Simulation summary

Formula	Symmetry	Theory	HSE06-D4 Ead of O [eV]
Ta16CuGe4C8Se8 (0001) surface	#160	the study of adsorption in HSE06+D4 (starting from r²SCAN's structures)	2.76